Ca₃I₃P (P2₁/m) was studied in r2SCAN+rVV10, where its formation energy equals -1.75 eV per atom.
Within r²SCAN, AsAuEu (P6₃/mmc) is found to have a states at the Fermi level per eV per atom of its element (Eu 5d) of 0.19, a states at the Fermi level per eV per atom of its element (Eu 4f) of 0.090, a states at the Fermi level per eV per atom of its element (Au 5d) of 0.019, a states at the Fermi level per eV per atom of its element (As 4s) of 0.006 and a states at the Fermi level per eV per atom of its element (As 4p) of 0.053.
Within PET-OMat-S (machine-learned potential), Ag₂CdGeS₂Te₂ (Fmm2) is found to have a lowest optical phonon at the zone centre (negative if imaginary) of 21.30 cm⁻¹.
Within PET-OMat-S (machine-learned potential), Cs5AuCl4 (I4/mmm) is found to have a shear modulus (Hill average) of 5.57 GPa, a Young's modulus (Hill average) of 14.22 GPa, an elastic constant C11 of 17.61 GPa, an elastic constant C12 of 10.12 GPa, an elastic constant C13 of 3.88 GPa and an elastic constant C33 of 24.15 GPa.
Ca₃Rh₃Zn (Cmcm) was studied in r²SCAN, where its states at the Fermi level per eV per atom of its element (Ca 3d) equals 0.097, its states at the Fermi level per eV per atom of its element (Rh 4d) equals 0.59 and its states at the Fermi level per eV per atom of its element (Zn 3d) equals 0.021.
The 119Sn Mössbauer spectrum of BaSnSb (P-6m2) was studied in r2SCAN+rVV10, where its isomer shift against CaSnO3 or SnO2 (Sn) equals 2.65 mm/s, its quadrupole splitting (Sn) equals 1.30 mm/s, its field gradient Vzz (Sn) equals -15.7 ×10²¹ V/m² and its field gradient's asymmetry (Sn) equals 0.00.
AlAuGa₂La (Imm2) was studied in r²SCAN, where its volume equals 20.5 Å³ per atom.
Br₈Ca₂MgPb (P2/m) was studied in r2SCAN+rVV10, where its electron mass (along b) equals 0.37 m_e, its electron mass (at 2° from the normal to the ab plane) equals 1.4 m_e and its electron mass (at 2° from a) equals 13 m_e.
Within r²SCAN, Bi₄GdO₈ (Cm) is found to have a largest spin moment within a sphere of 6.86 μB.
Within r2SCAN+rVV10, hexagonal Pt₂B(0001) grown on cubic silver(111) is found to have a work of separation of 3.15 J/m², a shortest distance across of 2.88 Å and a contact potential of 0.953 eV.
Within r2SCAN+rVV10, Pm-3m Ni3Si(110) on Pbcn MgNb2O6(010) (remark: this method failed a lab check: work of separation) is found to have a work of separation of 1.79 J/m².
57R-CSi (R3m) was studied in r²SCAN, where its mean longitudinal polar phonon equals 121 meV.
Within HSE06+D3, BiGaTe₂ (R3̄m) is found to have a computed band gap of 0.19 eV.
Within SevenNet-0 (machine-learned potential), ordered CGe₀.₅Si₃.₅ (R3m) is found to have a formation energy of 0.25 eV per atom.
cubic molybdenum(111) grown on cubic zinc sulfide (111)B, lattice match 3 was studied in r2SCAN+rVV10, where its shortest distance across equals 2.54 Å and its interface dipole equals -1.49 eV.
PtS₃Se₃Sn₂ (Cm) was studied in rVV10, where its lowest optical phonon at the zone centre (negative if imaginary) equals 51.75 cm⁻¹.